Simulation summary

formula; symmetry; theory; result
Sr3CaAu; No. 8; r²SCAN; "mean atoms-in-molecules (AIM) charge on Sr 0.65 e; mean atoms-in-molecules (AIM) charge on Ca 0.51 e; mean atoms-in-molecules (AIM) charge on Au -2.46 e"
La3Y13O24; C2; r²SCAN; "mean atoms-in-molecules (AIM) charge on La 2.09 e; mean atoms-in-molecules (AIM) charge on Y 2.21 e; mean atoms-in-molecules (AIM) charge on O -1.46 e"
Pb4Hf2Nb2O13; No. 1; r²SCAN; "mean atoms-in-molecules (AIM) charge on Pb 1.38 e; mean atoms-in-molecules (AIM) charge on Hf 2.73 e; mean atoms-in-molecules (AIM) charge on Nb 2.89 e; mean atoms-in-molecules (AIM) charge on O -1.29 e"
Na2ThGeS4; No. 10; r²SCAN; "mean atoms-in-molecules (AIM) charge on Na 0.87 e; mean atoms-in-molecules (AIM) charge on Th 2.34 e; mean atoms-in-molecules (AIM) charge on Ge 0.92 e; mean atoms-in-molecules (AIM) charge on S -1.25 e"
DyRhSn; P-62m; r²SCAN; "mean atoms-in-molecules (AIM) charge on Dy 1.55 e; mean atoms-in-molecules (AIM) charge on Rh -1.35 e; mean atoms-in-molecules (AIM) charge on Sn -0.20 e"
La8CoPdPt2; P2/m; r²SCAN; "mean atoms-in-molecules (AIM) charge on La 1.07 e; mean atoms-in-molecules (AIM) charge on Co -1.93 e; mean atoms-in-molecules (AIM) charge on Pd -2.07 e; mean atoms-in-molecules (AIM) charge on Pt -2.28 e"
HfPd6Te; No. 123; r²SCAN; "mean atoms-in-molecules (AIM) charge on Hf 1.87 e; mean atoms-in-molecules (AIM) charge on Pd -0.34 e; mean atoms-in-molecules (AIM) charge on Te 0.17 e"
C13H14Cl2N2Zn; No. 11; r2SCAN+rVV10; "mean atoms-in-molecules (AIM) charge on N -1.36 e; mean atoms-in-molecules (AIM) charge on H 0.06 e; mean atoms-in-molecules (AIM) charge on Zn 1.19 e; mean atoms-in-molecules (AIM) charge on C 0.16 e; mean atoms-in-molecules (AIM) charge on Cl -0.70 e"
RaSn2Cl6; No. 12; r2SCAN+rVV10; "mean atoms-in-molecules (AIM) charge on Ra 1.68 e; mean atoms-in-molecules (AIM) charge on Sn 1.30 e; mean atoms-in-molecules (AIM) charge on Cl -0.71 e"
Ba5H4S2; R-3m; r2SCAN+rVV10; "mean atoms-in-molecules (AIM) charge on Ba 1.28 e; mean atoms-in-molecules (AIM) charge on H -0.81 e; mean atoms-in-molecules (AIM) charge on S -1.46 e"
La2AgCuO2Se2; No. 115; r²SCAN; "mean atoms-in-molecules (AIM) charge on Ag 0.20 e; mean atoms-in-molecules (AIM) charge on La 2.05 e; mean atoms-in-molecules (AIM) charge on Cu 0.38 e; mean atoms-in-molecules (AIM) charge on O -1.35 e; mean atoms-in-molecules (AIM) charge on Se -0.99 e"
TiFeCoAl; F-43m; r²SCAN; "mean atoms-in-molecules (AIM) charge on Ti 1.37 e; mean atoms-in-molecules (AIM) charge on Fe -1.46 e; mean atoms-in-molecules (AIM) charge on Co -1.74 e; mean atoms-in-molecules (AIM) charge on Al 1.83 e"
CaPt3In6; No. 11; r²SCAN; "mean atoms-in-molecules (AIM) charge on Ca 1.40 e; mean atoms-in-molecules (AIM) charge on Pt -1.39 e; mean atoms-in-molecules (AIM) charge on In 0.46 e"
V5Rh4Pd; P4/mmm; r²SCAN; "mean atoms-in-molecules (AIM) charge on V 1.02 e; mean atoms-in-molecules (AIM) charge on Rh -1.04 e; mean atoms-in-molecules (AIM) charge on Pd -0.93 e"
C16H10Br2F4N6O2; No. 2; r2SCAN+rVV10; "mean atoms-in-molecules (AIM) charge on C 0.64 e; mean atoms-in-molecules (AIM) charge on H 0.27 e; mean atoms-in-molecules (AIM) charge on O -1.25 e; mean atoms-in-molecules (AIM) charge on N -1.30 e; mean atoms-in-molecules (AIM) charge on Br 0.06 e; mean atoms-in-molecules (AIM) charge on F -0.68 e"
C10H7ClN4; No. 2; r2SCAN+rVV10; "mean atoms-in-molecules (AIM) charge on C 0.27 e; mean atoms-in-molecules (AIM) charge on H 0.10 e; mean atoms-in-molecules (AIM) charge on N -0.78 e; mean atoms-in-molecules (AIM) charge on Cl -0.30 e"